At the r²SCAN level, SnTi<sub>5</sub>C<sub>3</sub>S (R3m) shows a density of 5.46 g/cm³, a formation energy with respect to competing phases of 9 meV per atom, a cohesive energy (E<sub>coh</sub>) of 6.35 eV/atom and a density of states at the Fermi energy of 0.33 per eV per atom. According to r²SCAN, Co3P (Cmcm) has a density of 8.27 g/cm³, a formation energy with respect to competing phases of 322 meV per atom, a cohesive energy (E<sub>coh</sub>) of 4.41 eV/atom and a density of states at the Fermi energy of 0.60 per eV per atom. According to r²SCAN, Rh<sub>2</sub>GdSi (Cmcm) has a density of 9.14 g/cm³, a formation energy with respect to competing phases of -26 meV per atom, a cohesive energy (E<sub>coh</sub>) of 5.96 eV/atom and a density of states at the Fermi energy of 0.38 per eV per atom. According to r2SCAN+rVV10, HgTl<sub>3</sub>Br<sub>4</sub> (P4/mmm) has a density of 7.37 g/cm³, a formation energy with respect to competing phases of 76 meV per atom, a cohesive energy (E<sub>coh</sub>) of 2.48 eV/atom and a density of states at the Fermi energy of 0.05 per eV per atom. At the r2SCAN+U level, Mn<sub>2</sub>Na<sub>3</sub>Cl<sub>5</sub>F<sub>2</sub> (C2/m) shows a density of 2.55 g/cm³. At the r²SCAN level, InTiNi<sub>2</sub> (Fm-3m) shows a density of 8.33 g/cm³, a formation energy with respect to competing phases of 22 meV per atom, a cohesive energy (E<sub>coh</sub>) of 4.47 eV/atom and a density of states at the Fermi energy of 0.87 per eV per atom. At the r2SCAN+U level, alpha-CrSr<sub>2</sub>O<sub>4</sub> (I4/mmm) shows a density of 5.29 g/cm³. At the r²SCAN level, HgIr2S4 (Fd-3m) shows a density of 8.82 g/cm³, a formation energy with respect to competing phases of -3 meV per atom and a cohesive energy (E<sub>coh</sub>) of 4.26 eV/atom. At the r²SCAN level, KPd3Pb2 (P6/mmm) shows a density of 9.23 g/cm³, a formation energy with respect to competing phases of 52 meV per atom, a cohesive energy (E<sub>coh</sub>) of 3.41 eV/atom and a density of states at the Fermi energy of 0.50 per eV per atom. According to r2SCAN+rVV10, HgSrCl<sub>4</sub> (I4<sub>1</sub>/a) has a density of 4.39 g/cm³, a formation energy with respect to competing phases of 18 meV per atom and a cohesive energy (E<sub>coh</sub>) of 3.19 eV/atom. According to r²SCAN, lead(II) tellurite (R3c) has a density of 7.09 g/cm³, a formation energy with respect to competing phases of 92 meV per atom and a cohesive energy (E<sub>coh</sub>) of 3.85 eV/atom. As measured, PbTeO3 (cubic) has a density of 7.39 g/cm³ (directly measured density). According to r²SCAN, Sc6ReO12 (R-3) has a density of 5.01 g/cm³, a formation energy with respect to competing phases of 14 meV per atom and a cohesive energy (E<sub>coh</sub>) of 6.87 eV/atom. According to r²SCAN, AuThNTe (P4/nmm) has a density of 10.78 g/cm³, a formation energy with respect to competing phases of 101 meV per atom and a cohesive energy (E<sub>coh</sub>) of 5.31 eV/atom. According to r2SCAN+rVV10, Th<sub>2</sub>KTe<sub>6</sub> (Amm2) has a density of 6.57 g/cm³, a formation energy with respect to competing phases of -33 meV per atom, a cohesive energy (E<sub>coh</sub>) of 4.47 eV/atom and a density of states at the Fermi energy of 0.09 per eV per atom. At the r²SCAN level, MgEr (Pm-3m) shows a density of 5.99 g/cm³ and a density of states at the Fermi energy of 1.18 per eV per atom. According to r2SCAN+rVV10, K3As7 (P63) has a density of 3.21 g/cm³ and a cohesive energy (E<sub>coh</sub>) of 2.83 eV/atom. According to r²SCAN, PdKP (P4/mmm) has a density of 2.98 g/cm³, a cohesive energy (E<sub>coh</sub>) of 3.29 eV/atom and a density of states at the Fermi energy of 0.346 per eV per atom. According to r2SCAN+rVV10, K7TbTe2 (R-3m) has a density of 2.01 g/cm³ and a density of states at the Fermi energy of 0.592 per eV per atom. According to r2SCAN+rVV10, CdSi<sub>4</sub>P<sub>4</sub>Cl<sub>2</sub> (P6<sub>3</sub>mc) has a density of 2.95 g/cm³, a formation energy with respect to competing phases of 25 meV per atom and a cohesive energy (E<sub>coh</sub>) of 3.89 eV/atom. According to r2SCAN+rVV10, LaSrAsSe (P4/mmm) has a density of 5.30 g/cm³, a formation energy with respect to competing phases of 46 meV per atom and a cohesive energy (E<sub>coh</sub>) of 5.05 eV/atom. According to r²SCAN, CaPt(CN)2 (Cmcm) has a density of 4.65 g/cm³, a formation energy with respect to competing phases of 223 meV per atom, a cohesive energy (E<sub>coh</sub>) of 5.89 eV/atom and a density of states at the Fermi energy of 0.06 per eV per atom. At the r²SCAN level, Ni<sub>2</sub>Ba (P6/mmm) shows a density of 6.52 g/cm³, a cohesive energy (E<sub>coh</sub>) of 3.64 eV/atom and a density of states at the Fermi energy of 0.279 per eV per atom. At the PBE level, UFeBa<sub>2</sub>O<sub>6</sub> (Fm-3m) shows a density of 7.34 g/cm³, a formation energy with respect to competing phases of 50 meV per atom, a cohesive energy (E<sub>coh</sub>) of 6.05 eV/atom and a density of states at the Fermi energy of 0.83 per eV per atom. At the r²SCAN level, CuCs<sub>3</sub>Br<sub>2</sub>F<sub>3</sub> (P2/m) shows a density of 4.60 g/cm³, a formation energy with respect to competing phases of 33 meV per atom and a cohesive energy (E<sub>coh</sub>) of 3.42 eV/atom. According to r2SCAN+U, FeBrF2 (P4/nmm) has a density of 3.57 g/cm³ and a formation energy with respect to competing phases of 79 meV per atom. According to r²SCAN, TaHf<sub>3</sub>N<sub>5</sub> (Cm) has a density of 11.97 g/cm³, a formation energy with respect to competing phases of 67 meV per atom, a cohesive energy (E<sub>coh</sub>) of 7.36 eV/atom and a density of states at the Fermi energy of 0.21 per eV per atom. According to r2SCAN+rVV10, CaBr2 (I41/amd) has a density of 3.26 g/cm³, a formation energy with respect to competing phases of 35 meV per atom and a cohesive energy (E<sub>coh</sub>) of 3.99 eV/atom. In the lab, CaBr2 (Pnnm) shows a cohesive energy of 3.813 eV per atom (298 K). In the lab, CaBr2 (orthorhombic, Pnnm) shows a density of 3.353 g/cm³ (298 K). According to PBEsol, Al3P2As (P3m1) has a density of 2.836 g/cm³, an average nearest-neighbor distance ⟨d<sub>NN</sub>⟩ of 2.382 angstrom, a cell length a of 3.917 angstrom, a lattice constant c of 9.597 angstrom and a mean bond length between the Al site and its 4 nearest neighbours of 2.399 angstrom. According to r²SCAN, ordered Rb<sub>0.5</sub>Na<sub>0.5</sub>TaO<sub>3</sub> (C2/m) has a density of 6.21 g/cm³, a formation energy with respect to competing phases of 49 meV per atom and a cohesive energy (E<sub>coh</sub>) of 6.31 eV/atom. At the PBE level, CrAlLi<sub>2</sub>S<sub>4</sub> (P2/m) shows a density of 2.88 g/cm³ and a cohesive energy (E<sub>coh</sub>) of 4.01 eV/atom. At the r²SCAN level, Ru<sub>2</sub>LaGe<sub>2</sub> (I4/mmm) shows a density of 8.58 g/cm³, a formation energy with respect to competing phases of -129 meV per atom, a cohesive energy (E<sub>coh</sub>) of 5.59 eV/atom and a density of states at the Fermi energy of 0.38 per eV per atom. At the r²SCAN level, Sr<sub>4</sub>Ni<sub>2</sub>O<sub>11</sub>P<sub>2</sub> (R-3m) shows a density of 4.92 g/cm³, a formation energy with respect to competing phases of 71 meV per atom and a cohesive energy (E<sub>coh</sub>) of 5.52 eV/atom.